Calculated properties

DFT (PBEsol) gives rhombohedral aluminum germanide (Al6Ge5) (space group R-3c, rhombohedral) a volume of the unit cell (hexagonal axes) of 1325 Å³ and a number of atoms in the cell of 66.
r2SCAN meta-GGA predicts that orthorhombic ordered Hf0.5Ti0.5N (space group Pmmn, orthorhombic) has a volume of the unit cell (8 atoms) of 85.12 Å³.